Calculated properties

At the HSE06 level, MgCd4O5 [I4/m] shows a volume of the unit cell (20 atoms) of 247.2 Å³. At the LDA level, Ca₂RuH₆ [Fm3̄m] shows a volume of the unit cell of 348.7 Å³ and a number of formula units Z of 4. According to PBE, Heusler MnNi₂Sb [Fm3̄m] has a volume of the unit cell (Z = 4) of 222.9 Å³. At the r2SCAN+rVV10 level, LiNbO3-type zinc metagermanate shows a volume of the unit cell (hexagonal axes) of 282.3 Å³, a number of formula units Z of 6 and a volume per atom of 9.410 Å³. According to HSE06, germanium dioxide [Ibam] has a volume of the unit cell of 552.1 Å³, a number of formula units Z of 12 and a volume per atom of 15.34 Å³. According to PBEsol, Ir₃NiSi₈ [Pmmm] has a volume of the unit cell of 176.1 Å³, a number of atoms in the cell of 12 and a volume per atom of 14.68 Å³. According to MACE-MPA-0 (machine-learned potential), TaVSe₅ [I4mm] has a volume of the unit cell of 523.7 Å³, a number of atoms in the cell of 14 and a volume per atom of 37.41 Å³. According to r2SCAN, CoNi₃ [Pmmn] has a volume of the unit cell (8 atoms) of 84.56 Å³ and a volume per atom of 10.57 Å³. According to HSE06, Sr3ZrTi2O9 [C2/m] has a volume of the unit cell (Z = 4) of 749.4 Å³. According to r2SCAN+SOC, Ca3Ag2Ge [P4/mmm] has a volume of the unit cell (Z = 1) of 146.6 Å³ and a volume per atom of 24.43 Å³. At the r2SCAN level, La5Co2Ag [I4/mcm] shows a volume of the unit cell of 879.4 Å³ and a number of atoms in the cell of 32. According to r2SCAN, Ru5Ni2 [R-3m] has a volume of the unit cell (hexagonal axes, Z = 3) of 269.8 Å³ and a volume per atom of 12.85 Å³.